DFT results

Crystal; Space group; Functional; Mean surface energy of the equilibrium shape [J/m²]; Share of the equilibrium shape on its main form of face [%]; Flatness of the equilibrium shape; Elongation of the equilibrium shape; Sphericity of the equilibrium shape; Formation energy of a 5 nm particle [eV per atom]
K3U2Se6; R-3c; r²SCAN+rVV10; 0.36; 72; 1; 3.15; 0.80; -1.415